First-principles data

Crystal & Space group & Method & Remark & Net magnetic moment [μB per formula unit] \\
\hline
Y$_{2}$Hf$_{5}$O$_{13}$ & P1, no. 1 & PBE & - & 0.00 \\
V$_{2}$Ni$_{9}$Ge & P4/mmm, no. 123 & r2SCAN & - & 0.00 \\
Ba$_{3}$Sb$_{2}$O$_{8}$ & R-3m, no. 166 & r2SCAN & - & 0.00 \\
MgVCo$_{4}$Ga$_{2}$ & P4/mmm, no. 123 & r2SCAN & another spin order may be lower & 1.47 \\
Ge$_{2}$WSe$_{7}$ & Pc, no. 7 & r2SCAN+rVV10 & - & 0.00 \\
Co$_{2}$NiCu & R-3m, no. 166 & r2SCAN & the magnetic order is undecided & 0.00 \\
LaNi$_{2}$Ge$_{2}$ & I4/mmm, no. 139 & r2SCAN & - & 0.00 \\
CrNbO$_{4}$ (chromium niobate) & Cmmm, no. 65 & LDA & other calculations of this phase find no net moment & 2.92 \\
YMg$_{5}$ & P4/mmm, no. 123 & r2SCAN & - & 0.00 \\
LiPbCoO$_{4}$ & Imma, no. 74 & r2SCAN+U & - & 0.00 \\
LaIr5 & P6/mmm & r2SCAN & - & 0.00 \\
Fe2P & P-62m & r2SCAN0 & in its own antiferromagnetic order & 0.00 \\